According to a learned potential, amorphous Ge40Sb11S49 (at.%) has a density (d) of 3.760 g/cc, a number density n of 38.941 atoms/nm³ and a mean coordination number of 2.902. According to hybrid DFT (HSE06), Ag2Ba5OPd [#36] has a computed E_gap of 0.0 eV.